compound  symmetry  theory  volume of the unit cell (12 atoms) [Å³]  volume per atom [Å³]
Zr₂Ru intermetallic  No. 63  r²SCAN  228.7  19.06